First-principles data

[DFT-LDA] CdNiO2 (No. 166): volume of the conventional unit cell (hexagonal axes, 12 atoms) = 125.7 Å³, volume per atom = 10.47 Å³
[DFT (PBEsol)] TaWMo4Al2 (R-3m): volume of the conventional unit cell (hexagonal axes) = 370.0 Å³, number of atoms in the cell = 24, volume per atom = 15.42 Å³